Simulation summary

formula  space group  functional  avg. distance from Zn to its 6 NNs [Å]  avg. distance from Ni to its 6 NNs [Å]
ZnNi5V4O16  C2/m  HSE06 hybrid DFT  2.096  2.067